DFT results

We ran r2SCAN on Ca5Ni3 (I4/mcm) and found that its Im ε_inter at ħω = 0.5 eV is 65, its Im ε_inter at ħω = 0.75 eV is 42, its Im ε_inter at ħω = 1 eV is 30, its Im ε_inter at ħω = 1.25 eV is 23, its Im ε_inter at ħω = 1.5 eV is 21 and its Im ε_inter at ħω = 2 eV is 14.
We ran r²SCAN+U on NiMnV4O12 (C2) (remark: without LO-TO splitting) and found that its maximum zone-center phonon frequency (no LO-TO splitting) is 961 cm^-1.
We ran PET-MAD-S 1.6 (machine-learned potential) on orthorhombic In2AlGa2P3S3 (Pmm2) and found that its incompressibility is 49 GPa.
When MgNiGe2O6 (R3) is calculated with HSE06, the magnetic moment per atom is 0.00 μB/atom.